Computed values

r²SCAN + SOC run on ordered Mg0.5Cd0.5S in Cm, hole carriers finished: highest power factor over relaxation time (300 K) = 15 ×10¹⁰ W/(m K² s), highest power factor over relaxation time (600 K) = 39 ×10¹⁰ W/(m K² s), highest power factor over relaxation time (900 K) = 59 ×10¹⁰ W/(m K² s)
r²SCAN + SOC run on In(TeO3)F in P2_1/c, conduction-band electrons finished: highest power factor over relaxation time (300 K) = 9.5 ×10¹⁰ W/(m K² s), highest power factor over relaxation time (600 K) = 21 ×10¹⁰ W/(m K² s), highest power factor over relaxation time (900 K) = 30 ×10¹⁰ W/(m K² s)
DFT (PBEsol) run on IrSbTe in P2_13, (111)-plane biaxial strain: +2% finished: volume = 22.4 Å³ per atom
DFT (r2SCAN) run on MgAu6Zn6 in P6/mmm finished: colour CIELAB (L*) = 90, colour CIELAB (a*) = 1, colour CIELAB (b*) = 3, colour CIELAB (C*) = 3